Calculated properties

| Compound | Symmetry | System | Method | Result |
|---|---|---|---|---|
| ordered LiBa₀.₅Sr₀.₅H₃ | Fm3̄m, #225 | - | r2SCAN shifted to the HSE06 gap | direct optical absorption onset E_onset at 10 μm⁻¹ 4.53 eV; direct-transition absorption coefficient α(589 nm) 0.00 per μm; limiting efficiency of a 0.5-micrometre-thick solar cell based on the direct absorption spectrum 0.4 % |
| CsAu(IO3)4 | C2 | - | DFT-r2SCAN | Vzz at the Cs nucleus -3.98 ×10²¹ V/m²; (Vxx − Vyy)/Vzz at the Cs site 0.66; size of the Cs NMR quadrupolar coupling CQ 0.330 MHz; highest nuclear quadrupole resonance frequency of cesium 0.067 MHz |
| Ca₂IrO₃ | Immm, #71 | - | DFT-PBEsol | ΔEf -2.09 eV/atom |
| Rb₂MnSc₂Se₆ | C2/m, #12 | - | r2SCAN+rVV10 | Curie temperature 23 K; mean-field critical temperature 48 K; Weiss temperature θW 48 K; width of the magnon spectrum 13 meV |
| FeVO₄-II | - | - | r2SCAN+U | average on-site IFC (Fe) 208 N/m; average on-site IFC (V) 761 N/m; average on-site IFC (O) 241 N/m |
| Pu3BrCl7 | P3m1 | - | r2SCAN+rVV10 | Pu local moment 4.96 μB; Br local moment -0.03 μB |
| ordered In₀.₇₅Al₀.₂₅P | P4̄3m, #215 | Mg_In, at the allowed chemical potentials that minimize its formation energy | r2SCAN with HSE06 band edges | defect formation energy ΔHD,q (q = +1, EF = EV) 2.07 eV; defect formation energy ΔHD,q (q = 0, EF = EV) 1.32 eV; defect formation energy ΔHD,q (q = -1, EF = EV) 1.40 eV |
| La₄Rh₂Pd₅ | P2/m, #10 | - | DFT-r2SCAN | 5d orbital population per La atom (occupied states) 2.0; EF-referenced center of mass of the occupied La 5d partial DOS -2.61 eV; 4f orbital population per La atom (occupied states) 0.2; EF-referenced center of mass of the occupied La 4f partial DOS -2.18 eV; 4d orbital population per Rh atom (occupied states) 8.4; EF-referenced center of mass of the occupied Rh 4d partial DOS -2.19 eV |